Computed values

compound; space group; method; result
CuPt; Pm-3m; EAM (force field); "conventional cell volume 24.92 Å³; number of formula units Z 1"
Cs₂GeF₆ (cesium hexafluorogermanate); Fm-3m, no. 225; LDA; "conventional cell volume 658.5 Å³; number of formula units Z 4"
NaK₃ZrSe₂S₂; Cmm2, no. 35; PET-MAD-S 1.6+D3(BJ) (machine-learned potential); "conventional cell volume 931.6 Å³; number of atoms in the cell 18"
La₂NH₃; R3m, no. 160; r²SCAN; "conventional cell volume (hexagonal axes) 289.8 Å³; number of formula units Z 3; volume per atom 16.10 Å³"